Simulation summary

- TaNiTe2 (space group #53), freestanding sheet, 1 monolayer: r2SCAN+rVV10 ΔHf -0.34 eV per atom